DFT results

Crystal	Symmetry	Theory	Result
MgCeRu2P2	P-3m1	N12	volume of the conventional unit cell 95.34 Å³; number of formula units Z 1; volume per atom 15.89 Å³
MgMn2ReO6	R3	PBE+U	unit-cell volume (hexagonal axes, 30 atoms) 345.9 Å³
ordered Cd0.8Hg0.2S	R3m	optB88-vdW	volume of the conventional unit cell (hexagonal axes, 30 atoms) 781.2 Å³
CsInO2	R-3m	PBEsol	conventional cell volume (hexagonal axes) 200.0 Å³; number of formula units Z 3
VW2	Fmmm	MACE-MPA-0 (machine-learned potential)	unit cell volume (12 atoms) 185.0 Å³
CuAl2-type diiron boride	-	PBEsol	cell volume V 103.2 Å³; number of formula units Z 4
Ba3SrPu2O9	C2/m	r²SCAN	conventional cell volume (30 atoms) 515.7 Å³
LaIr3Ge2	P6/mmm	r²SCAN	unit-cell volume 106.2 Å³; number of atoms in the cell 6
molybdenum dioxide	Pnma	r2SCAN+U	volume of the conventional unit cell (12 atoms) 156.0 Å³
RuMoN2	P-6m2	PET-OMat-S (machine-learned potential)	volume of the unit cell (4 atoms) 41.46 Å³
AlVO4	C2/m	SevenNet-l3i5 (machine-learned potential)	volume of the unit cell (48 atoms) 549.8 Å³
WMo	Ama2	PBE	cell volume 260.5 Å³; number of formula units Z 8; volume per atom 16.28 Å³
cubic tin telluride	-	r2SCAN+rVV10	unit cell volume (Z = 4) 253.6 Å³
Ag2InBSe4	I-4	HSE06	unit cell volume (16 atoms) 376.9 Å³; volume per atom 23.55 Å³
Li11Si6As5Te22	C2	r2SCAN+rVV10	volume of the unit cell 2376 Å³; number of formula units Z 2; volume per atom 27.00 Å³
Y3Ir2AgIn3	P-62m	r²SCAN	cell volume V (9 atoms) 195.5 Å³; volume per atom 21.72 Å³